With r²SCAN+U, we obtain for TiMn2O4 [I-42d] a magnetic moment of 0.00 μB/atom. Experimentally, TiMn2O4 (inverse spinel, Fd-3m) has a saturation moment per atom of 0.071 μB (0 K).
With r²SCAN0, we obtain for fluorite-type RaF2 a magnetic moment of 0.00 μB/atom.
Calculations on CuBe3S4 [Pmm2] with r²SCAN+rVV10 yield a magnetic moment of 0.00 μB/atom.
Calculations on WMn3O6 [R3] with r²SCAN+U yield a magnetic moment of 0.50 μB/atom.
Calculations on YbCuSb [P63/mmc] with r2SCAN yield a magnetic moment of 0.00 μB/atom.
Calculations on Na2KP [Pmmn] with LAK yield a magnetic moment of 0.00 μB/atom.
Calculations on CrRbSe [P4/nmm] with r²SCAN+rVV10 yield a magnetic moment of 0.00 μB/atom.
With r²SCAN+U, we obtain for V2LaCaO6 [P-1] a magnetic moment of 0.00 μB/atom.
With r2SCAN, we obtain for RhNbGe [Pnma] a magnetic moment of 0.00 μB/atom.
Calculations on ordered CoGa0.5Al0.5 [Fm-3m] with r2SCAN yield a magnetic moment of 0.00 μB/atom.
Calculations on KTlPb2S3 [C2/m] with r²SCAN+rVV10 yield a magnetic moment of 0.00 μB/atom.
Calculations on AsTeBr [P3m1] with r²SCAN+rVV10 yield a magnetic moment of 0.00 μB/atom.
Calculations on Zn36Nd6Ba11Na [Imm2] with PBEsol (remark: 4f moments left out) yield a magnetic moment of 0.00 μB/atom.
Calculations on Be2Rh [P-62m] with r2SCAN yield a magnetic moment of 0.00 μB/atom.
Calculations on Ni2Sc3LiSb3 [Imm2] with r2SCAN yield a magnetic moment of 0.00 μB/atom.
Calculations on In2NiEu [Cmcm] with r2SCAN yield a magnetic moment of 1.77 μB/atom.
Calculations on Ir6HfScB2 [P4/mmm] with r2SCAN yield a magnetic moment of 0.00 μB/atom.
With r²SCAN+rVV10, we obtain for Al4Si4C7 [R-3m] a magnetic moment of 0.00 μB/atom.
Calculations on ZrHfSrBaO6 [F-43m] with HSE06 yield a magnetic moment of 0.00 μB/atom.
With r²SCAN+rVV10, we obtain for HfPrAs [P4/nmm] (remark: 4f moments left out; the magnetic order is undecided) a magnetic moment of 0.13 μB/atom.
With r2SCAN, we obtain for Ta3C2N [R-3m] a magnetic moment of 0.00 μB/atom.
Calculations on ordered K2.5Li0.5Sb [P63/mmc] with r2SCAN yield a magnetic moment of 0.00 μB/atom.
With r2SCAN, we obtain for LuCsS2 [R-3m] a magnetic moment of 0.00 μB/atom.
With PBE, we obtain for MoPO4 [Amm2] a magnetic moment of 0.00 μB/atom.